## Cu₂InS₄Si (#121)
DFT-LDA results
cell volume (16 atoms): 301.3 Å³
volume per atom: 18.83 Å³

## Nb₄V (#12)
r2SCAN meta-GGA results
cell volume (Z = 2): 171.1 Å³

## AgGaS₂ (#166)
r2SCAN meta-GGA results
unit cell volume (hexagonal axes): 212.9 Å³
number of atoms in the cell: 12

## O₃TiZn (#2)
SevenNet-l3i5 (machine-learned potential) results
conventional cell volume (10 atoms): 147.4 Å³

## As₂BIn₂Sb (#119)
r2SCAN meta-GGA results
conventional cell volume (Z = 2): 299.8 Å³
volume per atom: 24.98 Å³

## AsEu₂I (#166)
r2SCAN meta-GGA results
cell volume (hexagonal axes, 12 atoms): 400.0 Å³

## I-AuBr (#141)
DFT (PBEsol) results
cell volume V: 446.2 Å³
number of formula units Z: 8

## Ge₂TaV₂Zr (#99)
DFT (PBEsol) results
cell volume: 93.66 Å³
number of formula units Z: 1

## CuInSbTe₄ (#74)
r2SCAN meta-GGA results
unit cell volume (Z = 4): 859.0 Å³

## CsNbSSe₂ (#36)
r²SCAN+rVV10 results
volume of the unit cell: 591.0 Å³
number of atoms in the cell: 20

## AsInO₄ (#13)
r²SCAN+rVV10 results
unit cell volume (Z = 2): 127.9 Å³

## Br₄KOTa (#5)
r2SCAN meta-GGA results
cell volume: 397.5 Å³
number of formula units Z: 2

## Ca₂HfO₆Ti (#87)
PET-MAD-S 1.6+D3(BJ) (machine-learned potential) results
cell volume: 238.4 Å³
number of formula units Z: 2

## BRu₃ (#182)
r2SCAN meta-GGA results
cell volume V: 98.48 Å³
number of formula units Z: 2

## HfNb3S8 (C2/m)
PBE+D3(BJ) results
cell volume: 455.0 Å³
number of formula units Z: 2

## C₂Hf₄N (#12)
r2SCAN meta-GGA results
volume of the conventional unit cell: 194.2 Å³
number of atoms in the cell: 14

## Si3GeO8 (Cmmm)
DFT (PBEsol) results
conventional cell volume: 197.5 Å³
number of atoms in the cell: 24

## CsNO₂ (#152)
rev-vdW-DF2 results
volume of the unit cell: 237.7 Å³
number of formula units Z: 3

## Ba₄Sr₃ (#191)
r2SCAN meta-GGA results
cell volume: 459.8 Å³
number of formula units Z: 1

## C₂HfY (#166)
DFT (PBE) results
conventional cell volume (hexagonal axes, 12 atoms): 171.2 Å³
volume per atom: 14.27 Å³

## AsCuPdSSe (#36)
DFT (PBEsol) results
volume of the conventional unit cell: 363.7 Å³
number of formula units Z: 4
volume per atom: 18.18 Å³

## AsBSi₂ (#122)
DFT-LDA results
unit cell volume (16 atoms): 253.5 Å³

## Cd₂SeTe (#115)
rev-vdW-DF2 results
volume of the unit cell: 131.2 Å³
number of formula units Z: 1

## antifluorite Be₂Si
r²SCAN+D3(BJ) results
unit cell volume: 145.5 Å³
number of formula units Z: 4
volume per atom: 12.12 Å³

## Ag₂InY₃ (#164)
DFT (PBEsol) results
unit cell volume: 143.0 Å³
number of formula units Z: 1
volume per atom: 23.83 Å³

## AlCe₃ (#194)
PET-OMat-S (machine-learned potential) results
conventional cell volume: 207.1 Å³
number of formula units Z: 2

## GePtTe (#198)
r2SCAN meta-GGA results
volume of the unit cell: 249.6 Å³
number of atoms in the cell: 12

## AgCu2Ge (Pm)
SevenNet-l3i5 (machine-learned potential) results
unit cell volume: 117.5 Å³
number of atoms in the cell: 8

## AgBaCd₂Zn (#107)
DFT (PBEsol) results
cell volume V (Z = 2): 245.2 Å³

## hexagonal B₂Nb
r2SCAN meta-GGA results
volume of the unit cell: 27.69 Å³
number of formula units Z: 1

## IrOsSe₆Sr (#149)
OFR2 results
unit cell volume: 211.2 Å³
number of formula units Z: 1

## Fe (#225)
PET-OMAD-S (machine-learned potential) results
cell volume (4 atoms): 39.43 Å³
volume per atom: 9.858 Å³